Computed values

compound  space group  system  theory  AMSET thermopower at n = 10¹⁹ cm⁻³ and T = 600 K [uV/K]  peak n-type thermoelectric power factor S²σ at 600 K from AMSET [μW/(cm K²)]  AMSET power factor at 600 K and optimal electron doping along the most favourable axis [μW/(cm K²)]  best-to-worst-axis S²σ ratio at 600 K from AMSET, at the electron concentration that maximizes the best-axis S²σ  zT_max (n-type, 600 K, assumed κ_lat)
CuO3V  P-1, triclinic  temperature: 600, bands: hse06, carriers: electrons, doping: 19  AMSET without the carriers' screening of phonons (r2SCAN's bands fitted to HSE06's, with spin-orbit coupling)  -576  2.0  3.1  2.6  0.12
wurtzite CdS  -  temperature: 600, bands: hse06, carriers: electrons, doping: 19  AMSET without the carriers' screening of phonons (r2SCAN's bands fitted to HSE06's, with spin-orbit coupling)  -178  3.4  3.6  1.1  0.17